r²SCAN+rVV10 predicts that melt-quenched amorphous SiMgON (24.7 at.% Si, 18.6 at.% Mg, 34 at.% O and 22.7 at.% N) (remark: a learned potential made the glass) has a density of 2.815 g/cm³, a Young's modulus of 136.663 GPa, a mean coordination of the cations of 4.306, a mean bond length of 1.870 Å and a formation energy of -2.204 eV/atom.

DFT (PBEsol) predicts that cubic intermetallic ScAu5 in #216 has a density of 15.56 g/cm³, a mean distance to the nearest neighbour of 2.841 Å, a lattice constant a of 7.603 Å and a mean distance from the Sc site to its 16 nearest neighbours of 3.187 Å.